Computed values

Zn<sub>5</sub>Cu<sub>6</sub>Si (Cmmm, No. 65) by r2SCAN => reflectivity (450 nm) 58 %, reflectivity (550 nm) 56 %, reflectivity (633 nm) 59 %, reflectivity (650 nm) 61 %
Sc2Pt3Cu3 (Pmmm) by r2SCAN => reflectivity (450 nm) 54 %, reflectivity (550 nm) 56 %, reflectivity (633 nm) 57 %, reflectivity (650 nm) 57 %
PdRu<sub>5</sub>Zr<sub>6</sub> (Immm, No. 71) by r2SCAN => reflectivity (450 nm) 47 %, reflectivity (550 nm) 46 %, reflectivity (633 nm) 51 %, reflectivity (650 nm) 52 %
Ir<sub>4</sub>ZrSr<sub>2</sub>Ge<sub>3</sub> (P-4m2, No. 115) by r2SCAN => reflectivity (450 nm) 44 %, reflectivity (550 nm) 39 %, reflectivity (633 nm) 47 %, reflectivity (650 nm) 48 %
Co₂ErGe₂ (I4/mmm, tetragonal) by r2SCAN => reflectivity (450 nm) 44 %, reflectivity (550 nm) 41 %, reflectivity (633 nm) 45 %, reflectivity (650 nm) 45 %
Pd<sub>4</sub>Y<sub>3</sub>As<sub>4</sub> (Immm, No. 71) by r2SCAN => reflectivity (450 nm) 41 %, reflectivity (550 nm) 47 %, reflectivity (633 nm) 41 %, reflectivity (650 nm) 41 %
ZnAuCuSc (F-43m, No. 216) by r2SCAN => reflectivity (450 nm) 34 %, reflectivity (550 nm) 49 %, reflectivity (633 nm) 73 %, reflectivity (650 nm) 75 %
ZnFeGe (Pmmm, No. 47) by r2SCAN => reflectivity (450 nm) 59 %, reflectivity (550 nm) 54 %, reflectivity (633 nm) 51 %, reflectivity (650 nm) 51 %